DFT results

According to r2SCAN+U, La₄Ti₉Si₄O₃₀ (space group C2/m, No. 12) has a nearest neighbours (Si–O) of 1.59 Å, a nearest neighbours (Ti–O) of 1.84 Å and a nearest neighbours (La–O) of 2.48 Å.